| compound | space group | functional | result |
|---|---|---|---|
| Sr2CePaAs4 | P2/m, #10 | r2SCAN+rVV10 | local magnetic moment on Ce 0.91 Bohr magnetons |
| Y12MgNi6 | Im-3, #204 | DFT-r2SCAN | local magnetic moment on Ni 0.06 Bohr magnetons |
| Sr4BiSbN | Cmcm, #63 | r2SCAN+rVV10 | local magnetic moment on N 0.21 Bohr magnetons |
| Cs2NbBr2Cl4 | I4/mmm, #139 | r2SCAN+rVV10 | local magnetic moment on Nb 0.63 Bohr magnetons |
| FePdPtAu | P4mm, #99 | DFT-r2SCAN | local magnetic moment on Fe 3.43 Bohr magnetons; local magnetic moment on Pd 0.29 Bohr magnetons; local magnetic moment on Pt 0.36 Bohr magnetons |
| KAg2MnCl6 | P1, #1 | r2SCAN+U+rVV10 | local magnetic moment on Mn 4.47 Bohr magnetons |
| RhPd4Cu5 | P4/mmm, #123 | DFT-r2SCAN | local magnetic moment on Rh 0.94 Bohr magnetons |
| TiMnB | P-62m, #189 | DFT-r2SCAN | local magnetic moment on Ti -0.36 Bohr magnetons; local magnetic moment on Mn 2.07 Bohr magnetons |